Nb5Cr (Cmmm)
functional: PET-OMat-S (machine-learned potential)
mean atomic volume: 17 Å³ per atom

Au3PSe4 (Pmn21)
functional: PBEsol
lowest optical phonon frequency at Γ (imaginary shown as negative): 13.09 1/cm

skutterudite Co2Ge3S3, point defect N_S, 18f site at (0.02, 0.84, 0.83), most favorable growth conditions for the defect
functional: r2SCAN with HSE06 band edges
formation energy with the Fermi level at midgap: 2.13 eV

Pt3Ag5(1 1 0) surface (P4/mmm), film 4.0 angstroms in thickness
functional: HSE06
remark: doubtful: it includes the strain energy of another functional's geometry
surface energy: 1.3 J/m²

BaLaNi2Sb2 (P-3m1)
functional: r2SCAN+rVV10
reflectance at 450 nm: 28 %
reflectance at 550 nm: 29 %
reflectance at 633 nm: 43 %
reflectance at 650 nm: 45 %

Au3Al deposited on ZrO2
functional: r2SCAN with HSE06 band edges
remark: a learned potential made the glass; doubtful
hole barrier height: 3.73 eV

Tm3B5O12 (Pmna), self-trapped electron
functional: r²SCAN
trapping energy: 0.36 eV
energy level below the conduction band minimum: 1.27 eV
lattice distortion energy: 0.91 eV

FeSi-type OsSi (P213)
functional: HSE06+D3
theoretical Eg (direct): 1.22 eV
experiment: band gap = 0.34 eV (direct)